Computed values

With LDA (VWN), we obtain for VCo3Al2 [P4/mmm, no. 123] (+2.4% uniaxial strain along [001], other dimensions held) a magnetic moment of 0.25 μB per atom.